Simulation summary

PbCrO(BO3) (Pnma), at 300 K by r²SCAN+U => median velocity of phonons carrying heat along the worst-conducting direction 1.5 km s⁻¹, median heat-carrier lifetime in the least thermally conductive direction 35 ps
V4SiTe4 (Pbam) by r²SCAN+rVV10 => density of states at the Fermi level with spin-orbit coupling 0.30 per eV per atom